TiFe6Ga [P4/mmm] was studied in r2SCAN, where its volume magnetization μ0M equals 1.56 T and its spin polarization ratio at the Fermi level equals -43 %.
The (010) surface of Ba2Cu(OH)6 [P21/c] (ending in H over half a plane of O4H2 and BaH) was studied in r2SCAN, where its site-projected magnetic moment of the outermost Cu atoms equals 0.64 Bohr magnetons.
a tetragonal LaOF(001)/cubic IrP3(100) stack was studied in r2SCAN+rVV10 with HSE06 band edges, where its valence band offset of LaOF with respect to IrP3 equals -2.40 eV and its conduction band offset of LaOF with respect to IrP3 equals 3.30 eV.
BaCuP [P63/mmc] was studied in r2SCAN, where its absorptance averaged over the solar spectrum in the opaque limit equals 63 %, its VLT (10 nm film) equals 34 %, its width of the hyperbolic frequency range equals 0.00 eV and its absorptive part ε2 of the interband dielectric function averaged from 800 to 2500 nm equals 1.0.
Within OFR2, Zr3Fe8Zn [R3m] (FM) is found to have a mean density of states in a window of roughly ±0.4 eV centred on EF of 0.745 states/eV per atom, a spin polarization P close to the Fermi level of -7.29 % and a largest local magnetic moment (spin contribution) of 1.868 Bohr magnetons.
YAuGeS3 [Cmcm] was studied in r2SCAN shifted to the HSE06 gap, where its computed onset–gap separation (E_onset − E_gap) equals 0.70 eV, its direct-transition absorption onset at α = 10 × 10⁴ cm⁻¹ equals 2.31 eV, its direct absorption coefficient at 589 nm equals 1.1 per μm and its η_max of an ideal 0.5 μm thick solar cell (direct transitions only) equals 16.1 %.
Within r2SCAN, Fe2ZnC [R-3m] is found to have a shortest Fe–C bond length of 1.91 angstrom and a shortest Fe–Zn bond length of 2.64 angstrom.
cubic CuI(110) on a cubic MgTe2(110) substrate was studied in r2SCAN+rVV10, where its work of separation equals 0.49 J m-2, its minimum interfacial distance equals 2.46 angstrom and its interfacial dipole energy equals 0.32 eV.
Within r2SCAN+rVV10, trigonal Te(10-10) on a trigonal Hf2N2S(01-11) substrate is found to have a work of separation of 0.480 J m-2, a minimum interfacial distance of 2.73 angstrom and an interfacial dipole energy of -0.492 eV.
Within r2SCAN+rVV10, C12H6F2N2O4Zn [Fdd2] is found to have a number of electrons in occupied 2p states per N atom of 3.7, an occupied N 2p band center relative to the valence band maximum of -4.76 eV, a number of electrons in occupied 1s states per H atom of 0.7, an occupied H 1s band center relative to the valence band maximum of -6.12 eV, a number of electrons in occupied 2p states per F atom of 5.3 and an occupied F 2p band center relative to the valence band maximum of -5.98 eV.
SrCoZn3 [Pm-3m] was studied in r2SCAN, where its normalized volume derivative of the magnetic moment, (V/M)(dM/dV) equals 2.60 and its hydrostatic bulk modulus equals 64.5 GPa.
Y3PdIn2Al3 [P-62m] was studied in r2SCAN, where its elastic tensor component C11 equals 144 GPa, its elastic tensor component C12 equals 46.9 GPa, its elastic tensor component C13 equals 55.1 GPa, its elastic tensor component C33 equals 151 GPa and its elastic tensor component C44 equals 77.9 GPa.